Calculated properties

| Formula | Space group | Case | Method | Result |
|---|---|---|---|---|
| monoclinic Sn5C4Si | Cm | - | DFT-PBEsol | density of states within about 0.2 eV of the Fermi energy 0.155 states/eV per atom |
| C15H8Cl5NO | P-1 | - | DFT-HSE06 | calculated Eg^dir 3.83 eV; calculated energy gap including spin-orbit interaction 3.79 eV |
| orthorhombic gadolinium monosilicide | Pnma | (210) facet, terminated by Si over Gd | DFT-r2SCAN | sphere-integrated magnetic moment of the topmost gadolinium atoms 7.24 μ_B |
| CdIr2O6 | P-31m | - | DFT-r2SCAN | average electron effective mass 3.70 m0 |